First-principles data

1. BiSbSe<sub>3</sub> (R3m, No. 160): PET-OMat-S+D3(BJ) (machine-learned potential) unit cell volume (hexagonal axes) 410.7 Å³, number of formula units Z 3, volume per atom 27.38 Å³
2. LiNaRbSb (R3m, No. 160): DFT-HSE06 volume of the conventional unit cell (hexagonal axes, Z = 3) 428.1 Å³
3. HgCdSeTe (Pmm2, No. 25): PET-OMat-S (machine-learned potential) unit cell volume (4 atoms) 133.8 Å³
4. Al (Im-3m): DFT-PBEsol unit cell volume (2 atoms) 33.28 Å³